Simulation summary

With r2SCAN+rVV10, we obtain for Cs2CuMoS4 (space group #70) a unit cell volume (64 atoms) of 1884 Å³. Calculations on Sm4NiGa6Al6 (space group #229) with GGA-PBE yield a volume of the conventional unit cell (Z = 2) of 656.5 Å³. Calculations on GeRuSiO6 (space group #102) with r²SCAN yield a unit cell volume (Z = 2) of 166.1 Å³. With HSE12, we obtain for Ba5SrLa2In8 (space group #139) a unit cell volume (32 atoms) of 1155 Å³ and a volume per atom of 36.09 Å³. With GGA-PBE, we obtain for Sc4CuTe2 (space group #140) a volume of the unit cell of 653.8 Å³ and a number of atoms in the cell of 28. Calculations on rock-salt HfC (space group Fm-3m) with GGA-PBE yield a cell volume of 100.4 Å³, a number of formula units Z of 4 and a volume per atom of 12.54 Å³. With HSE06, we obtain for Mg15Rh3Cu2Hg (space group #12) a conventional cell volume (Z = 2) of 820.3 Å³. Calculations on KLiBeTe2 (space group #156) with PET-OMAD-S+D3(BJ) (machine-learned potential) yield a volume of the conventional unit cell (Z = 1) of 123.4 Å³. With PET-OMAD-S (machine-learned potential), we obtain for Sr2CaPBi (space group P4/mmm) a volume of the conventional unit cell of 174.3 Å³ and a number of formula units Z of 1. With MACE-MPA-0 (machine-learned potential), we obtain for Al2S3 (space group #167) a unit cell volume (hexagonal axes, Z = 6) of 527.1 Å³. Calculations on MgZn6O7 (space group #12) with MACE-MPA-0+D3(BJ) (machine-learned potential) yield a volume of the unit cell of 276.5 Å³ and a number of formula units Z of 2. With r²SCAN, we obtain for HfAs2O5 (space group Pbcn) a conventional cell volume (Z = 4) of 455.7 Å³ and a volume per atom of 14.24 Å³. With SevenNet-l3i5 (machine-learned potential), we obtain for LiInO2 (space group #141) a unit-cell volume of 182.5 Å³ and a number of atoms in the cell of 16. With SevenNet-0 (machine-learned potential), we obtain for K2Cd2F4BrCl (space group #107) a unit cell volume (20 atoms) of 474.4 Å³. Calculations on Sc2MnAgC (space group #123) with GGA-PBEsol yield a unit cell volume (Z = 1) of 77.25 Å³. With SCAN, we obtain for LaOsSi3 (space group #107) a unit-cell volume of 180.8 Å³ and a number of formula units Z of 2. With MACE-MPA-0 (machine-learned potential), we obtain for HfSn2SiO8 (space group Pmmm) a volume of the unit cell (12 atoms) of 138.6 Å³ and a volume per atom of 11.55 Å³. Calculations on Co5RuGe2Si (space group Amm2) with GGA-PBEsol yield a unit-cell volume of 207.6 Å³ and a number of formula units Z of 2. Calculations on Y5Cu4Al (space group #123) with PET-OMat-S (machine-learned potential) yield a unit cell volume (10 atoms) of 214.5 Å³. With GGA-PBEsol, we obtain for La3Ga6Si5Ge (space group #146) a unit cell volume (hexagonal axes) of 961.5 Å³, a number of atoms in the cell of 45 and a volume per atom of 21.37 Å³. With PET-OMat-S (machine-learned potential), we obtain for La2PdPtAl2N2 (space group #11) a conventional cell volume of 283.3 Å³ and a number of atoms in the cell of 16. With HSE06, we obtain for GaAlBAs3 (space group #8) a unit-cell volume of 234.0 Å³ and a number of atoms in the cell of 12. With rev-vdW-DF2, we obtain for YAlN2 (space group #166) a conventional cell volume (hexagonal axes, 12 atoms) of 138.8 Å³. Calculations on ZrHfMo (space group #156) with WC yield a cell volume V (3 atoms) of 57.43 Å³.